{"formula": "Pb2SSe", "sg": "P3m1", "xc": "GGA-PBE", "conventional cell volume [Å³]": 140.5, "number of formula units Z": 1}
{"formula": "BaAuPdGe2", "sg": "I-4m2", "xc": "r²SCAN", "conventional cell volume (Z = 2) [Å³]": 221.3, "volume per atom [Å³]": 22.13}
{"formula": "NaV4BiO8", "sg": "R3m", "xc": "SevenNet-0 (machine-learned potential)", "remark": "doubtful: it relaxed to a cell whose proportions differ from the given one's by over 8%", "conventional cell volume (hexagonal axes) [Å³]": 528.1, "number of formula units Z": 3, "volume per atom [Å³]": 12.57}
{"formula": "CuBSeS", "sg": "I212121", "xc": "HSE", "conventional cell volume (Z = 4) [Å³]": 248.2}
{"formula": "LaNi2Zn5", "sg": "Immm", "xc": "r²SCAN", "conventional cell volume (Z = 2) [Å³]": 259.8}
{"formula": "ordered W0.375Mo0.625N", "sg": "Pm", "xc": "LDA", "conventional cell volume (16 atoms) [Å³]": 155.3, "volume per atom [Å³]": 9.708}
{"formula": "Sr2MgTe3", "sg": "P-3m1", "xc": "GGA-PBEsol", "conventional cell volume (Z = 1) [Å³]": 194.9}
{"formula": "BeB2C4", "sg": "Cm", "xc": "HSE", "conventional cell volume [Å³]": 113.1, "number of formula units Z": 2}
{"formula": "KAsS2", "sg": "R-3m", "xc": "PET-OMat-S (machine-learned potential)", "conventional cell volume (hexagonal axes) [Å³]": 282.2, "number of formula units Z": 3, "volume per atom [Å³]": 23.52}
{"formula": "Li2BaMg2GeTe2", "sg": "R-3m", "xc": "r2SCAN+rVV10", "conventional cell volume (hexagonal axes, Z = 3) [Å³]": 648.7, "volume per atom [Å³]": 27.03}
{"formula": "alpha-quartz germanium(IV) oxide", "xc": "r²SCAN", "conventional cell volume (9 atoms) [Å³]": 122.3}
{"formula": "ReFeP", "sg": "Pnma", "xc": "r²SCAN", "conventional cell volume (Z = 4) [Å³]": 139.4}
{"formula": "ordered ZnS0.25Se0.75", "sg": "Pmm2", "xc": "HSE", "conventional cell volume [Å³]": 178.6, "number of atoms in the cell": 8}
{"formula": "NaTbS2", "sg": "R-3m", "xc": "r2SCAN+rVV10", "conventional cell volume (hexagonal axes) [Å³]": 268.6, "number of atoms in the cell": 12, "volume per atom [Å³]": 22.38}
{"formula": "Ta2ZnC", "sg": "P63/mmc", "xc": "GGA-PBEsol", "conventional cell volume (8 atoms) [Å³]": 112.2}
{"formula": "antifluorite Na2S", "sg": "Fm-3m", "xc": "revPBE", "conventional cell volume [Å³]": 295.9, "number of atoms in the cell": 12}
{"formula": "Sc2InYN4", "sg": "P4mm", "xc": "PET-OMAD-S+D3(BJ) (machine-learned potential)", "conventional cell volume (8 atoms) [Å³]": 96.50}
{"formula": "ordered Ga0.5Al0.5N", "sg": "P3m1", "xc": "r²SCAN", "conventional cell volume (4 atoms) [Å³]": 43.64, "volume per atom [Å³]": 10.91}
{"formula": "Sr2MnNiSi2", "sg": "P4/nmm", "xc": "r²SCAN", "conventional cell volume (12 atoms) [Å³]": 268.1}
{"formula": "Mg2AlNbO6", "sg": "R3", "xc": "GGA-PBEsol", "conventional cell volume (hexagonal axes) [Å³]": 302.0, "number of atoms in the cell": 30}
{"formula": "ScTa2", "sg": "Fd-3m", "xc": "PET-MAD-S 1.6 (machine-learned potential)", "conventional cell volume [Å³]": 494.5, "number of formula units Z": 8}
{"formula": "Mg2PtSi", "sg": "P63/mmc", "xc": "r2SCAN+rVV10", "conventional cell volume (Z = 2) [Å³]": 133.8}
{"formula": "HfTe", "sg": "P-6m2", "xc": "GGA-PBEsol", "conventional cell volume [Å³]": 45.36, "number of formula units Z": 1, "volume per atom [Å³]": 22.68}
{"formula": "TaPdTe2", "sg": "P21/c", "xc": "r2SCAN+rVV10", "conventional cell volume [Å³]": 390.9, "number of formula units Z": 4, "volume per atom [Å³]": 24.43}
{"formula": "Cs6Te2SeS", "sg": "P3", "xc": "r2SCAN+SOC", "conventional cell volume [Å³]": 478.2, "number of formula units Z": 1, "volume per atom [Å³]": 47.82}
{"formula": "Ta3Nb3PN5", "sg": "C2", "xc": "GGA-PBE", "conventional cell volume [Å³]": 283.7, "number of formula units Z": 2}
{"formula": "Ag4Bi3SbO4S4", "sg": "I4mm", "xc": "r2SCAN+D3(BJ)", "conventional cell volume [Å³]": 554.0, "number of formula units Z": 2}
{"formula": "H2HgF4", "sg": "C2/m", "xc": "HSE06+D3", "conventional cell volume (14 atoms) [Å³]": 166.4}
{"formula": "4H-germanium", "xc": "GGA-PBEsol", "conventional cell volume [Å³]": 183.9, "number of atoms in the cell": 8, "volume per atom [Å³]": 22.99}
{"formula": "MgHgS2", "sg": "R-3m", "xc": "GGA-PBEsol", "conventional cell volume (hexagonal axes) [Å³]": 286.0, "number of formula units Z": 3}
{"formula": "Ba2Ni3", "sg": "P-3m1", "xc": "rev-vdW-DF2", "conventional cell volume [Å³]": 135.8, "number of atoms in the cell": 5, "volume per atom [Å³]": 27.15}
{"formula": "ErAl2Si2", "sg": "P-3m1", "xc": "r²SCAN", "conventional cell volume (5 atoms) [Å³]": 97.85}